First-principles data

CuInO(AsO$_{4}$) (C2/c, #15) | r²SCAN | magnetic moment 0.00 μB/formula unit
KVOSe (Pmm2, #25) | LDA (remark: another spin order may be lower) | total magnetic moment per formula unit 2.0 μB
Fe2Pt3Ni3 (Pmmm) | PBEsol | magnetic moment per formula unit 9.60 μB
Li$_{4}$GdBiO$_{6}$ (C2, #5) | r²SCAN | magnetic moment per formula unit 7.00 μB